Computed values

[HSE06 hybrid DFT] orthorhombic Sn₂Ni₂VY [No. 31]: calculated E_g (direct) = 0.70 eV, bandgap calculated with spin–orbit coupling (SOC) = 0.52 eV, calculated smallest direct gap including spin–orbit coupling (SOC) = 0.70 eV
[HSE06 hybrid DFT] cubic AlNi₂Ta [No. 225], (110) slab, film thickness 10.5 Å: average DOS within approximately ±0.2 eV of the Fermi level = 0.349 states/eV per atom
[DFT (PBEsol)] orthorhombic Au₅Cr₃ [No. 65], at a pressure of 2 GPa (remark: not the ground state): total magnetic moment per atom = 1.49 μ_B/atom
[r²SCAN+U] orthorhombic PuAgLiO₄ [No. 74]: energy above hull (E_hull) = 81 meV atom⁻¹, ρ = 7.36 g cm⁻³
[r2SCAN meta-GGA] CrB-type AlHf: ρ = 9.11 g cm⁻³, energy relative to the most stable decomposition products = 20 meV atom⁻¹, cohesive energy of the solid = 5.47 eV/atom, N(E_F) = 0.51 per eV per atom; vs measured: density 8.97 g/cm³ (Bf type, powder, directly measured density)
[r²SCAN with hybrid band edges] amorphous Si0.7Ti0.3O2 on GaN (remark: a learned potential made the glass): valence band step from Si₀.₇Ti₀.₃O₂ to GaN = 2.42 eV
[DFT (PBEsol)] orthorhombic aluminum niobate [No. 30] (remark: without LO-TO splitting): highest-frequency Γ mode without LO–TO splitting = 865 cm⁻¹
[DFT (PBEsol)] Ag2Pd2O7 [Fd-3m]: compression modulus = 182 GPa
[r2SCAN meta-GGA] rhombohedral ZrUC₂ [No. 166]: heat of formation = -0.60 eV/atom
[DFT-LDA] tetragonal SnInPt₂ [No. 123]: cell volume per atom = 17.5 Å³/atom
[r2SCAN meta-GGA] CaMgNiGa2 [P4/mmm], at 6 GPa: calculated bandgap energy = 0.00 eV
[r2SCAN meta-GGA] tetragonal FeCu₂SiS₄ [No. 121]: energy separation to the next valence band of the same spin = 0.01 eV
[DFT (PBEsol)] HfTa2Fe3 [P4/mmm]: heat of formation = -0.25 eV/atom
[r²SCAN+rVV10] monoclinic C₆H₁₅ClN₂O [No. 4]: compression modulus = 14 GPa
[r²SCAN+SOC] La3TiAs5 [P63/mcm], electrons (remark: The undoped crystal's own electrons and holes change the coefficient by 10 μV/K or more up to 10²¹ per cm³ at 300 K, up to 10²¹ at 600 K and up to 10²¹ at 900 K, and the second set's often at heavier doping and lower temperature too. Those values, of which some even have their sign reversed, hang on the overlap, and on giving electrons and holes the same relaxation time. r2SCAN can close a real gap. HSE06 gives these bands no gap): thermoelectric power (TEP) at 900 K with doping of 1e+18 per cubic centimetre = 27 μV K⁻¹, thermoelectric power (TEP) at 900 K with doping of 1e+19 per cubic centimetre = 27 μV K⁻¹, thermoelectric power (TEP) at 900 K with doping of 1e+20 per cubic centimetre = 27 μV K⁻¹, thermoelectric power (TEP) at 900 K with doping of 1e+21 per cubic centimetre = 28 μV K⁻¹
[r²SCAN+U] monoclinic U₂Lu₃O₁₀ [No. 12]: heat of formation = -3.71 eV/atom
[r2SCAN meta-GGA] tetragonal RhMn₃La₂P₄ [No. 115]: compression modulus = 78 GPa
[r2SCAN meta-GGA] tetragonal Sn₄CuIr₃La₂ [No. 115]: width of the photon-energy range with hyperbolic dispersion = 0.00 eV, interband ε_2 averaged over 800–2500 nm = 39
[r²SCAN with HSE06 band edges] natrotantite (Ta₄Na₂O₁₁), Gd(Na) (remark: further charges may be stable): number of unpaired electrons outside 4f shells in charge state +2 = 0.00, number of unpaired electrons outside 4f shells in charge state +1 = 1
[r²SCAN+rVV10] trigonal Cd₄HgSe₅ [No. 156]: electron effective mass for density of states calculations = 0.069 m₀, effective density of states in the conduction band at room temperature = 4.6e+17 cm⁻³, energy difference between the first and second conduction bands = 0.55 eV, effective mass (holes) = 0.99 m₀, density of states effective mass of holes = 1.3 m₀, hole effective density of states (Nv) at room temperature = 3.8e+19 cm⁻³
[r2SCAN meta-GGA] tetragonal ScBaS₂F [No. 123]: dimensionless Fröhlich coupling strength for electrons = 1.92, electron polaron binding energy = 80 meV, conduction-band polaron mass = 0.64 m₀, Frohlich coupling strength for holes = 2.19, polaron binding energy for holes = 91 meV, effective mass of the hole polaron = 0.90 m₀
[r²SCAN+rVV10] Hg₃S₂Cl₂(100) (I2₁3)/CuPN₂(101) (I4̄2d) interface: work of interfacial separation = 1.18 J/m^2, minimum atom–atom distance between film and substrate = 2.21 Å, interfacial dipole energy = 0.594 eV
[r2SCAN meta-GGA] monoclinic TiP₄ [No. 15]: compression modulus = 94 GPa
[r²SCAN+U+rVV10] Rb3Mn2PdCl9 [P-3m1]: principal component of the electric field gradient at the manganese site = 0.014 ×10²¹ V/m², asymmetry parameter of the electric field gradient at Mn = 0.00, absolute value of eQV_zz/h at the manganese nucleus = 0.108 MHz, highest Mn NQR frequency = 0.032 MHz
[HSE06 hybrid DFT] CsK2SrCl5 [Immm]: calculated E_g (direct) = 5.94 eV, bandgap calculated with spin–orbit coupling (SOC) = 5.90 eV
[r2SCAN meta-GGA] K3Sb7O9S3 [P63]: K 3p orbital occupancy per atom = 6.0, occupied K 3p band centre relative to the VBM = -13.38 eV, Sb 5s orbital occupancy per atom = 1.5, occupied Sb 5s band centre relative to the VBM = -7.29 eV, Sb 5p orbital occupancy per atom = 1.8, occupied Sb 5p band centre relative to the VBM = -4.30 eV
[r2SCAN meta-GGA] rhombohedral Al₃NiTa₂ [No. 166]: L* (CIELAB colour) = 75, colour parameter a* = 3, b* coordinate in CIELAB colour space = -3, chroma (C*_ab) = 5
[r2SCAN meta-GGA] orthorhombic CoY₃Ge₇ [No. 38]: Y 4d orbital occupancy per atom = 2.2, yttrium 4d band centre (filled states only, Fermi level at zero) = -2.91 eV, Co 3d orbital occupancy per atom = 8.0, cobalt 3d band centre (filled states only, Fermi level at zero) = -1.99 eV, Ge 4s orbital occupancy per atom = 1.4, germanium 4s band centre (filled states only, Fermi level at zero) = -8.54 eV
[r²SCAN shifted to the HSE06 gap] trigonal IrPdSrO₆ [No. 163]: calculated offset of the absorption onset above the band gap = 0.14 eV, direct absorption onset at α = 10 μm⁻¹ = 2.37 eV, linear absorption coefficient (direct transitions, 589 nm) = 4.0 per μm, η_max of an ideal 0.5 μm thick solar cell (direct transitions only) = 20.5 %
[r2SCAN meta-GGA] rhombohedral dicalcium nitride [No. 166]: Tc with μ* = 0.10 = 0.00 K, Tc with μ* = 0.16 = 0.00 K
[r2SCAN meta-GGA] rhombohedral InPt₄Sc₃ [No. 166]: bare Drude plasma energy = 5.27 eV, unscreened plasma energy (minimum over polarisation directions) = 5.10 eV, lowest plasmon energy = 12.26 eV, −ε_1/ε_2 at 633 nm = 0.84, solar absorptance of an opaque sample = 35 %, fraction of daylight transmitted by a 10-nm-thick film = 51 %
[r²SCAN with HSE06 band edges] matlockite-type neodymium oxychloride, Ndᵢ (remark: 4f levels left out): ε(−/0) − E_v = 5.31 eV, E_c − ε(−/0) = 0.75 eV, ε(2−/−) − E_v = 5.68 eV, E_c − ε(2−/−) = 0.39 eV